Computed values

FePt3 (space group P4/mmm) / PET-OMat-S (machine-learned potential) (remark: not the ground state) / unit cell volume: 57.28 Å³ / number of atoms in the cell: 4 / volume per atom: 14.32 Å³
Dy2CuP2 (space group P6_3/mmc) / r²SCAN / conventional cell volume: 192.5 Å³ / number of formula units Z: 2